Hf2Rh in I4/mmm by r2SCAN -> states at the Fermi level 0.68 per eV per atom
MnFe6Co in R-3m, No. 166 by r2SCAN -> magnetisation 2.61 T, spin polarisation at Fermi level -44 %
La2Y2O in P4/mmm, No. 123 by r2SCAN+rVV10 -> quadrupole coupling size (O) 1.50 MHz, highest NQR line (O) 0.449 MHz
La3Pd4Si4 in Immm, No. 71 by r2SCAN -> reflectance (450 nm) 39 %, reflectance (550 nm) 37 %, reflectance (633 nm) 45 %, reflectance (650 nm) 48 %
AgInGeSe4 in I-4 by r2SCAN + spin-orbit coupling -> undoped Seebeck coefficient (a, 900 K) -563 μV/K, undoped Seebeck coefficient (c, 900 K) -521 μV/K
Ca3Bi2Sb in P63/mcm, (10-10) surface, 21.5 Å film by HSE12 -> calculated band gap 0.0 eV
Hg2Ge2AsP3 in C2, No. 5 by r2SCAN (remark: without scattering by electrons) -> lattice thermal conductivity along a at 300 K by the Boltzmann equation in r2SCAN 1.89 W/(m K), lattice thermal conductivity along b at 300 K by the Boltzmann equation in r2SCAN 1.86 W/(m K), lattice thermal conductivity along c at 300 K by the Boltzmann equation in r2SCAN 1.98 W/(m K), mean lattice thermal conductivity with one isotope of each element at 300 K by the Boltzmann equation in r2SCAN 1.89 W/(m K), lattice thermal conductivity in its best direction at 300 K by the Boltzmann equation in r2SCAN 2.00 W/(m K)
Sc8NiGa3 in P63mc, No. 186 by r2SCAN -> mean Bader basin volume (Sc) 13.4 Å³, mean Bader basin volume (Ni) 31.9 Å³, mean Bader basin volume (Ga) 34.0 Å³